Computed values

| crystal | symmetry | system | functional | result |
|---|---|---|---|---|
| CoMnSeO$_6$ | #15 | at 600 K | r²SCAN+U | lattice thermal conductivity within one 100 nm grain (a) 7.5 W/(m K); lattice thermal conductivity within one 100 nm grain (b) 8.1 W/(m K); lattice thermal conductivity within one 100 nm grain (c) 4.0 W/(m K) |
| ordered Sn$_{0.5}$Ge$_{0.5}$Se$_2$ | #112 | - | r²SCAN+rVV10 | shear modulus 11.7 GPa; Young's modulus 30.7 GPa; Poisson ratio 0.31; density 4.93 g/cm³; hydrostatic bulk modulus 24.8 GPa; universal anisotropy index 5.0 |
| Ba2NiN2 | I4/mmm | at 300 K | r2SCAN meta-GGA | lattice thermal conductivity (a) 3.7 W/(m K); lattice thermal conductivity (b) 3.7 W/(m K); lattice thermal conductivity (c) 3.7 W/(m K) |
| PtCo$_5$Al$_6$ | #65 | - | PBEsol+DMFT | largest lasting moment of a d shell in the paramagnet 0.315 μB; largest instantaneous moment of a d shell 1.347 μB; mass enhancement of the quasiparticles 1.580 |